First-principles data

According to GGA-PBEsol, CoNiAl₁₂ (P1̄, #2) has a volume of the conventional unit cell (Z = 1) of 213.0 Å³ and a volume per atom of 15.22 Å³.
According to r²SCAN+rVV10, Gd₅Bi₃ (P6₃/mcm, #193) has a volume of the conventional unit cell of 475.0 Å³, a number of atoms in the cell of 16 and a volume per atom of 29.69 Å³.
According to r²SCAN, Ca₂NiSi₃ (C222₁, #20) has a volume of the conventional unit cell (Z = 4) of 464.4 Å³.
According to rVV10, C₁₈H₁₄O₂Se₂ (P1̄, #2) has a volume of the conventional unit cell (Z = 1) of 382.7 Å³.